Al7 As3 P2 Sb2 (Cm, No. 8) was studied in DFT-r2SCAN, where its mean distance from the Al site to its 4 nearest neighbours equals 2.497 Å.